Simulation summary

Task: estimate the BEEF-vdW result for CuAgCoBr4 (space group I-4).
Answer: volume of the conventional unit cell (14 atoms) 420.4 Å³ and volume per atom 30.03 Å³

Q: What does r2SCAN give for ZrNbN2 (space group #166)?
A: The unit cell volume (hexagonal axes, Z = 3) is 136.3 Å³.

Q: What does r2SCAN+rVV10 give for BiSc3O6 (space group P21)?
A: The unit cell volume (80 atoms) is 1031 Å³.

Task: estimate the r2SCAN result for Tl2PtS3 (space group #11).
Answer: conventional cell volume 283.7 Å³ and number of atoms in the cell 12

Task: estimate the r2SCAN result for MnCo2Pt (space group #139).
Answer: conventional cell volume 105.0 Å³ and number of atoms in the cell 8

Task: estimate the PBEsol result for Y2Al3 (space group #63).
Answer: unit cell volume 434.7 Å³ and number of formula units Z 4

Q: What does PBE give for antiperovskite La3AlC?
A: The volume of the conventional unit cell is 140.8 Å³ and the number of atoms in the cell is 5.

Q: What does PBEsol give for Ca4Sc6O13 (space group I-43m)?
A: The volume of the unit cell (46 atoms) is 811.0 Å³.

Task: estimate the PBEsol result for Zr6ReSb2 (space group #189).
Answer: conventional cell volume 191.2 Å³ and number of atoms in the cell 9

Q: What does r2SCAN give for SrPtGe3 (space group Fmm2)?
A: The cell volume V (Z = 4) is 412.1 Å³.

Task: estimate the r2SCAN result for Sn6SiO8 (space group #216).
Answer: unit-cell volume (60 atoms) 1111 Å³

Task: estimate the PET-MAD-S 1.6 (machine-learned potential) result for MgCu3S2Se2 (space group #156).
Answer: volume of the unit cell 159.4 Å³, number of formula units Z 1 and volume per atom 19.92 Å³

Q: What does rVV10 give for ZrSSe (space group #31)?
A: The unit-cell volume is 299.8 Å³ and the number of formula units Z is 4.

Task: estimate the r2SCAN result for Li4ZnGa2 (space group #166).
Answer: cell volume V (hexagonal axes, Z = 3) 308.5 Å³ and volume per atom 14.69 Å³

Q: What does r2SCAN+U give for CoAl2TiO6 (space group #146)?
A: The volume of the unit cell (hexagonal axes) is 281.4 Å³ and the number of atoms in the cell is 30.

Q: What does r2SCAN give for Mg2ZnSbAs (space group P3m1)?
A: The volume of the unit cell is 110.8 Å³ and the number of atoms in the cell is 5.

Task: estimate the r2SCAN result for HfTiCu (space group #65).
Answer: cell volume V 203.1 Å³ and number of formula units Z 4

Task: estimate the PBE0 result for Cu3Mg(OH)6Cl2 (space group P-3m1).
Answer: unit cell volume (Z = 1) 197.6 Å³

Task: estimate the r2SCAN result for Cs2AgZn(SCN)5 (space group Pmn21).
Answer: cell volume V 864.1 Å³ and number of formula units Z 2

Task: estimate the PBE result for SnSi3 (space group #115).
Answer: unit cell volume 95.57 Å³ and number of formula units Z 1

Task: estimate the MEAM (force field) result for TiCo3 (space group R-3m).
Answer: unit cell volume (hexagonal axes, Z = 9) 418.4 Å³

Task: estimate the r2SCAN+rVV10 result for CeP2S6 (space group #84).
Answer: volume of the conventional unit cell (18 atoms) 456.3 Å³ and volume per atom 25.35 Å³

Task: estimate the SOGGA result for Ga2AsN (space group #8).
Answer: unit cell volume 383.5 Å³ and number of atoms in the cell 24

Task: estimate the r2SCAN result for MgNi (space group P4/mmm).
Answer: conventional cell volume 27.35 Å³, number of formula units Z 1 and volume per atom 13.67 Å³